Calculated properties

formula & symmetry & system & functional & result \\
\hline
BaMnO3 & P63cm & - & r2SCAN+U & Ba root mean square displacement (1D RMSD) at 298 K 0.102 Å; Mn root mean square displacement (1D RMSD) at 298 K 0.074 Å; O root mean square displacement (1D RMSD) at 298 K 0.091 Å \\
BaRuP & P4/nmm & - & r2SCAN+rVV10 & atomic volume 26.9 Å3/atom \\
lanthanum nickel carbide La$_4$Ni$_2$C$_5$ & Pmm2 & - & r2SCAN & unscreened Drude plasma energy 2.09 eV; minimum Drude plasma frequency over polarization directions 1.71 eV; lowest plasmon excitation energy 13.34 eV; absorptance averaged over the solar spectrum in the opaque limit 57 %; luminous transmittance of a 10 nm thick film 34 %; spectral width of the indefinite-permittivity range 0.00 eV \\
AgAl$_4$ intermetallic & I4/mmm & - & r2SCAN & formation energy per atom 0.01 eV/atom \\
manganese iron gallium carbide Mn$_2$Fe$_4$Ga$_2$C & P4/mmm & - & r2SCAN & Mn 3d contribution to N(E$_F$) in states per eV per Mn atom 0.66; Fe 3d contribution to N(E$_F$) in states per eV per Fe atom 0.52; Ga 4s contribution to N(E$_F$) in states per eV per Ga atom 0.049; Ga 4p contribution to N(E$_F$) in states per eV per Ga atom 0.16; C 2p contribution to N(E$_F$) in states per eV per C atom 0.31 \\
Pb$_4$O(BO$_3$)(PO$_4$) & P2$_1$/c & - & r2SCAN & minimum B–O interatomic distance 1.37 Å; minimum P–O interatomic distance 1.54 Å; minimum Pb–O interatomic distance 2.24 Å \\
bismuth magnesium platinum oxide Bi$_2$MgPtO$_6$ & P2$_1$/c & p-type carriers & HSE06 + SOC & peak thermoelectric power factor per relaxation time at 300 K 9.1 ×10¹⁰ W/(m K² s); peak thermoelectric power factor per relaxation time at 600 K 19 ×10¹⁰ W/(m K² s); peak thermoelectric power factor per relaxation time at 900 K 25 ×10¹⁰ W/(m K² s) \\
vaterite-type TbBO$_3$ & C2/c & - & r2SCAN & B$_0$ 180 GPa \\